Task: estimate the r2SCAN result for orthorhombic Ru5CuAl6 [Immm, #71].
Answer: volume of the unit cell (24 atoms) 316.6 Å³ and volume per atom 13.19 Å³

Task: estimate the r2SCAN result for Sr3TeO6 [P21/c].
Answer: cell volume (Z = 2) 298.0 Å³

Task: estimate the r2SCAN result for tetragonal K2ZnGeSe4 [P4/nbm, #125].
Answer: unit-cell volume 422.7 Å³ and number of formula units Z 2

Task: estimate the HSE12 result for rhombohedral In4Al3P6As [R3m, #160].
Answer: unit cell volume (hexagonal axes, Z = 3) 992.4 Å³

Task: estimate the rSCAN result for NdAu2Sn2 [I4/mmm].
Answer: unit cell volume (Z = 2) 245.0 Å³

Q: What does PBEsol give for monoclinic Ga6Se7 [P21/m, #11]?
A: The unit cell volume is 549.4 Å³, the number of atoms in the cell is 26 and the volume per atom is 21.13 Å³.

Task: estimate the PBEsol result for HfMoO4 [Cmmm].
Answer: cell volume (Z = 2) 142.1 Å³ and volume per atom 11.84 Å³

Task: estimate the rev-vdW-DF2 result for orthorhombic HfNbV2C4 [Pmm2, #25].
Answer: unit cell volume 83.57 Å³, number of formula units Z 1 and volume per atom 10.45 Å³

Q: What does r2SCAN give for trigonal Ga2AlP3 [P3m1, #156]?
A: The volume of the conventional unit cell is 122.2 Å³ and the number of atoms in the cell is 6.

Q: What does LDA give for monoclinic Na2CN2 [C2/m, #12]?
A: The volume of the unit cell is 120.6 Å³ and the number of atoms in the cell is 10.

Task: estimate the r2SCAN+SOC result for orthorhombic MgHg4SeTe4 [Imm2, #44].
Answer: unit-cell volume (20 atoms) 668.1 Å³ and volume per atom 33.41 Å³

Q: What does HSE06 give for orthorhombic NbTiMo4 [Cmm2, #35]?
A: The unit cell volume is 190.1 Å³ and the number of atoms in the cell is 12.

Task: estimate the r2SCAN+rVV10 result for tetragonal CsMn2P2 [I4/mmm, #139].
Answer: volume of the conventional unit cell 236.5 Å³, number of atoms in the cell 10 and volume per atom 23.65 Å³

Q: What does PET-OMat-S (machine-learned potential) give for ilmenite TiFeO3 [R-3, #148]?
A: The volume of the conventional unit cell (hexagonal axes, 30 atoms) is 327.7 Å³.

Task: estimate the PET-MAD-S 1.6 (machine-learned potential) result for hexagonal HfPtGe [P-62m, #189].
Answer: cell volume 152.7 Å³ and number of atoms in the cell 9

Task: estimate the MACE-MPA-0 (machine-learned potential) result for tetragonal SnPtNi6 [P4/mmm, #123].
Answer: unit cell volume 201.0 Å³ and number of atoms in the cell 16